Simulation summary

MgVCu4Al2 (space group P4/mmm) / r²SCAN / V 3d PDOS at EF (states/eV/V atom) 1.10 / Cu 3d PDOS at EF (states/eV/Cu atom) 0.068 / Al 3p PDOS at EF (states/eV/Al atom) 0.23